Calculated properties

Hf₂Ti₃Rh (space group R3̄m, No. 166) was studied in r2SCAN, where its energy above hull (E_hull) equals 0.0 meV atom⁻¹, its cohesive energy equals 5.72 eV atom⁻¹, its electronic density of states at the Fermi level N(EF) equals 1.31 per eV per atom, its γ_band equals 18.48 mJ/(mol K²), its ρ_calc equals 9.30 g/cm3 and its ΔHf (incl. SOC) equals -0.356 eV atom⁻¹.
Within r2SCAN+rVV10, Bi6WO12 (space group R-3) is found to have a heat capacity at 50 K and constant volume of 110 J/(mol K), a heat capacity at 100 K and constant volume of 218 J/(mol K), a heat capacity at 200 K and constant volume of 340 J/(mol K), a heat capacity at 298 K and constant volume of 397 J/(mol K), a heat capacity at 600 K and constant volume of 450 J/(mol K) and a heat capacity at 1000 K and constant volume of 466 J/(mol K).
Within PET-OMAD-S (machine-learned potential), Sc2SSe2 (space group Immm) is found to have a frequency of the lowest Γ-point optical mode (negative values denote imaginary frequencies) of 102.5 cm-1, an average linear thermal expansion coefficient at 300 K of 11.19 ×10⁻⁶ K⁻¹, a Grüneisen constant γ at 300 K of 0.936, an isobaric heat capacity Cp at T = 300 K of 117.55 J/(mol K) and an entropy at 298.15 K of 162.45 J/(mol K).
PbTiO₃ (space group R3̄, No. 148) was studied in r2SCAN+rVV10, where its heat capacity at 50 K and constant volume equals 23.0 J/(mol K), its heat capacity at 100 K and constant volume equals 45.5 J/(mol K), its heat capacity at 200 K and constant volume equals 80.0 J/(mol K), its heat capacity at 298 K and constant volume equals 98.5 J/(mol K), its heat capacity at 600 K and constant volume equals 116.5 J/(mol K) and its heat capacity at 1000 K and constant volume equals 121.5 J/(mol K). Experimentally, PbTiO3 (macedonite, P4mm) has a heat capacity of 104.4 J/(mol K) (298.15 K).
ZnGa₃Al₄ (space group Pmna, No. 53) was studied in r2SCAN, where its energy above hull (E_hull) equals 81 meV atom⁻¹, its cohesive energy equals 2.96 eV atom⁻¹, its electronic density of states at the Fermi level N(EF) equals 0.36 per eV per atom, its γ_band equals 6.88 mJ/(mol K²) and its ρ_calc equals 4.90 g/cm3.
Fr₂PdCl₅ (space group P4/mmm, No. 123) was studied in r2SCAN+rVV10, where its vibrational entropy at 50 K equals 69.6 J/(mol K), its vibrational entropy at 100 K equals 149.6 J/(mol K), its vibrational entropy at 200 K equals 262.4 J/(mol K), its vibrational entropy at 298 K equals 336.8 J/(mol K), its vibrational entropy at 600 K equals 472.8 J/(mol K) and its vibrational entropy at 1000 K equals 573.6 J/(mol K).
ordered MnP₀.₂₅As₀.₇₅ (space group Pm, No. 6) (under uniaxial strain of +1.2% in the [001] direction) was studied in PBEsol+DMFT, where its γ equals 19.796 mJ/(mol K²).
Within PBEsol+DMFT, MoAu4 (space group I4/mmm) is found to have a γ of 6.945 mJ/(mol K²).
Within PBEsol+DMFT, RuNi₃Co₂ (space group P3m1, No. 156) is found to have a γ of 66.06 mJ/(mol K²).
Within PBEsol, LiPtAl₂ (space group Fm3̄m, No. 225) is found to have a frequency of the lowest Γ-point optical mode (negative values denote imaginary frequencies) of 196.5 cm-1, an average linear thermal expansion coefficient at 300 K of 11.55 ×10⁻⁶ K⁻¹, a Grüneisen constant γ at 300 K of 1.781, an isobaric heat capacity Cp at T = 300 K of 88.28 J/(mol K) and an entropy at 298.15 K of 100.28 J/(mol K).
Within r2SCAN, Ti₂V₄Ga₃N₃ (space group C2/c, No. 15) is found to have an energy above hull (E_hull) of 18 meV atom⁻¹, a cohesive energy of 5.28 eV atom⁻¹, an electronic density of states at the Fermi level N(EF) of 0.35 per eV per atom, a γ_band of 10.0 mJ/(mol K²) and a ρ_calc of 6.29 g/cm3.
Within PBEsol+DMFT, NiPt₂Ag₅ (space group Cmmm, No. 65) is found to have a γ of 12.568 mJ/(mol K²).
Within r2SCAN, a-W₇₆Zn₂₄ (remark: a learned potential made the glass; some cells are partly ordered) is found to have a density of states N(EF) of 0.55 per eV per atom and a bare electronic specific heat coefficient of 1.6 ×10⁻⁴ k_B/K per atom.
Within r2SCAN, PdPtCuAl (space group F4̄3m, No. 216) is found to have an energy above hull (E_hull) of 6 meV atom⁻¹, a cohesive energy of 5.01 eV atom⁻¹, an electronic density of states at the Fermi level N(EF) of 0.37 per eV per atom, a γ_band of 3.48 mJ/(mol K²), a ρ_calc of 11.91 g/cm3 and a ΔHf (incl. SOC) of -0.677 eV atom⁻¹.
A two-dimensional crystal of HfTi₂Te₆ (space group P3̄1m, No. 162) (1 ML) was studied in PBEsol+DMFT, where its γ equals 12.762 mJ/(mol K²).
Within r2SCAN, ScRhZn (space group Cmcm) is found to have an energy above hull (E_hull) of 53 meV atom⁻¹, a cohesive energy of 4.40 eV atom⁻¹, an electronic density of states at the Fermi level N(EF) of 0.55 per eV per atom, a γ_band of 3.90 mJ/(mol K²) and a ρ_calc of 7.14 g/cm3.